{"formula": "GeSi5", "sg": "No. 119", "xc": "DFT (PBEsol)", "remark": "doubtful: two programs disagree under PBEsol", "c-axis component of the lattice thermal conductivity tensor at 300 K [W/m-K]": 45.67}
{"formula": "CsTlAs", "sg": "No. 12", "xc": "r²SCAN+rVV10", "valence-band separation Ev1 − Ev2 [eV]": 1.65}
{"formula": "Ga(NH3)F3", "sg": "Aem2", "case": "holes", "xc": "HSE06 + SOC", "remark": "The holes are so heavy that they may hop rather than move in bands, which the calculation assumes", "maximum power factor per unit relaxation time (PF/τ) at 300 K [×10¹⁰ W/(m K² s)]": 19, "maximum power factor per unit relaxation time (PF/τ) at 600 K [×10¹⁰ W/(m K² s)]": 21, "maximum power factor per unit relaxation time (PF/τ) at 900 K [×10¹⁰ W/(m K² s)]": 21}
{"formula": "YRu2Ge2", "sg": "No. 139", "case": "(101) face, terminated by half a plane of Y, with Ru beneath", "xc": "r2SCAN meta-GGA", "mean tensile surface stress (τ11 + τ22)/2 [N/m]": 0.4}
{"formula": "Ba2AgIn4Ga3", "sg": "No. 115", "xc": "r2SCAN meta-GGA", "spectral extent of optical hyperbolicity [eV]": 0.00, "interband ε2 averaged over 800–2500 nm": 30}
{"formula": "Ag2ZnSnS4", "sg": "No. 82", "xc": "HSE06 + SOC", "thermoelectric power of the undoped crystal parallel to the a axis at 900 K [μV/K]": -620, "intrinsic c-axis thermopower at 900 K [μV/K]": -637}
{"formula": "Ti3AlC2 MAX phase", "case": "isolated Ir solute atom", "xc": "r2SCAN meta-GGA", "remark": "it replaces Al", "ΔH_soln (at solute saturation) [eV]": 1.58, "volume change [Å³ per solute atom]": -2.7}
{"formula": "AlNbO4", "sg": "No. 65", "case": "-1.5% [100] uniaxial strain", "xc": "HSE06 hybrid DFT", "calculated direct gap Eg,dir [eV]": 3.116, "strain energy per atom [meV atom⁻¹]": 4.794, "uniaxial stress (+ tensile, − compressive) [GPa]": -9.644}
{"formula": "AgCd2GaO4", "sg": "No. 31", "xc": "MACE-MPA-0 (machine-learned potential)", "lowest ω_opt(Γ) (< 0 if imaginary) [1/cm]": 41.65}
{"formula": "TbOAt", "sg": "No. 129", "xc": "r²SCAN+rVV10", "me* [m0]": 1.50}
{"formula": "GaSn2Ge", "sg": "No. 122", "xc": "HSE06 hybrid DFT", "calculated VBM–CBM gap [eV]": 0.00}
{"formula": "Ni5Ge", "sg": "No. 67", "xc": "r2SCAN meta-GGA", "enthalpy of formation [eV/atom]": -0.12}
{"formula": "C15 CaAl2", "sg": "No. 227", "xc": "RPBE", "lattice constant a [angstrom]": 8.093, "expt.": "a = 8.04 Å (C15 (Cu2Mg type), diffraction)"}
{"formula": "CoSi3P3", "sg": "No. 4", "xc": "r2SCAN meta-GGA", "highest longitudinal-optic (LO) polar mode frequency [1/cm]": 521}
{"formula": "KUPuCl6", "sg": "P-31c", "xc": "r²SCAN+U", "Pu 6d electron count per atom (filled states)": 0.9, "occupied Pu 6d band centre relative to the VBM [eV]": -5.86, "Pu 5f electron count per atom (filled states)": 5.9, "occupied Pu 5f band centre relative to the VBM [eV]": -0.36, "Cl 3p electron count per atom (filled states)": 5.4, "occupied Cl 3p band centre relative to the VBM [eV]": -5.56}
{"formula": "Ba2Zn4In3Ge", "sg": "No. 115", "xc": "r2SCAN meta-GGA", "shear modulus μ [GPa]": 19.1, "Young's modulus [GPa]": 50.6, "Poisson coefficient": 0.32, "mass density [g/cm^3]": 6.41, "bulk modulus [GPa]": 47.5, "universal anisotropy index A^U": 0.11}